First-principles data

Formula  Space group  System  Theory  Remark  Result
TlHgAlF₆  Imma  -  r2SCAN  -  m*_DOS (electrons) 3.0 mₑ; effective density of states at the conduction band edge at 300 K 1.3e+20 cm⁻³; CB1–CB2 separation 1.58 eV; mh* 4.6 mₑ; valence-band density-of-states effective mass 6.8 mₑ; Nv at 300 K 4.5e+20 cm⁻³
Mn3CrO6  Ia-3  -  r2SCAN+U  -  calculated smallest direct gap 0.81 eV
Ag₂Mn₃S₆  C2/m  absolute temperature 300 K  r2SCAN  -  median mean free path of heat-carrying phonons 1.5 nm; median velocity of the phonons responsible for heat conduction 1.7 km s⁻¹; median τ of heat-carrying phonons 0.92 ps
AgIn₁₂Bi₆  R3̄  -  r2SCAN+rVV10  -  total DOS at the Fermi energy calculated with SOC 0.42 per eV per atom
amorphous silicon aluminum oxide (Al/(Si+Al) = 0.34)  -  -  r2SCAN+rVV10  a learned potential made the glass; this method failed its lab check; its conductivities tend to be low  κAF(100 K) 0.450 W m-1 K-1; κAF(150 K) 0.637 W m-1 K-1; κAF(200 K) 0.769 W m-1 K-1; κAF(250 K) 0.864 W m-1 K-1; κAF(400 K) 1.03 W m-1 K-1; κAF(500 K) 1.09 W m-1 K-1
Hf₅Si₃N(101̄0) surface  P6₃/mcm  terminated by Si over Hf  r2SCAN  -  Δz of surface Si (positive away from the slab center) -0.02 Å
WSeS  P-3m1  S vacancy, site 2d at 1/3 2/3 0.94  r2SCAN+rVV10 with HSE06 band edges  -  zero-phonon line for hole capture in charge state -1 0.96 eV; relaxation energy for hole capture in charge state -1 0.10 eV; ⟨ħω⟩ (h⁺ capture, initial q = -1) 22 meV; lower bound on the electron–phonon coupling strength (Huang–Rhys S) for hole capture at defect charge -1 4.3; classical hole capture barrier (q = -1) 1.94 eV; PL peak position for radiative hole capture by the -1 charge state 0.87 eV
epsilon-vanadium oxyphosphate  Cc  -  r2SCAN  -  maximum polar LO phonon wavenumber 1202 1/cm
monoclinic dysprosium(III) oxide  C2/m  electrons  r2SCAN+SOC  -  Seebeck coefficient S at T = 300 K and doping concentration 1e+18 cm⁻³ -503 uV/K; Seebeck coefficient S at T = 300 K and doping concentration 1e+19 cm⁻³ -308 uV/K; Seebeck coefficient S at T = 300 K and doping concentration 1e+20 cm⁻³ -133 uV/K; Seebeck coefficient S at T = 300 K and doping concentration 1e+21 cm⁻³ -47 uV/K
CaCoBN  P4/nmm  -  r2SCAN  -  reflectance at a wavelength of 450 nm 36 %; reflectance at a wavelength of 550 nm 39 %; reflectance at a wavelength of 633 nm 36 %; reflectance at a wavelength of 650 nm 36 %
SnGe₄SiN₈  I4̄  In_Ge defect, substitution level 1/8  PBEsol+SOC  -  M_tot per cell 1 μ_B; maximum site-projected spin moment 0.298 μ_B; magnitude of the largest atomic orbital magnetic moment 0.000 μ_B
CrNi₃Pd₁₂  P4/mmm  -  r2SCAN  -  site-resolved magnetic moment (Cr) -3.32 μ_B
CsTeSe₃  P2₁/c  V_Se defect, site 4e, (x, y, z) = (0.35, 0.01, 0.71), μ limit with the lowest defect E_form  r2SCAN+rVV10 with HSE06 band edges  further charges may be stable  defect formation energy E^f for a mid-gap Fermi level 0.50 eV
Na₂LiTl₂Br₅  C2/m  -  PET-MAD-S 1.6 (machine-learned potential)  doubtful: the cell and its end members may not have kept one structure  energy relative to the composition-weighted average of Na₃Tl₂Br₅ and Li₃Tl₂Br₅ in their C2/m forms 21.52 meV per atom
TaPt₂  Immm  -  PET-MAD-S 1.6 (machine-learned potential)  -  lowest optical-branch frequency at the BZ center (negative for an imaginary mode) 101.6 1/cm
Sr₂P  R3̄m  -  r2SCAN+rVV10  -  exfoliation energy per unit area 44.0 meV Å⁻²; energy cost per atom of exfoliating a layer 254 meV per atom; density of states D(EF) of the free-standing layer 0.60 per eV per atom; single-layer work function Φ 3.15 eV; net magnetic moment of the monolayer 0.76 μB per formula unit